Formula, Space group, System, Functional, Remark, (+4/+3) charge transition level above the VBM [eV], (+4/+3) charge transition level below the CBM [eV], (+3/+2) charge transition level above the VBM [eV], (+3/+2) charge transition level below the CBM [eV], (+2/+1) charge transition level above the VBM [eV], (+2/+1) charge transition level below the CBM [eV]
monoclinic silicon disulfide, #14, "Si-on-S antisite defect (SiS), Wyckoff 4e, x = 0.23, y = 0.61, z = 0.51", HSE, further charges may be stable, 0.13, 3.95, 0.17, 3.92, 0.84, 3.24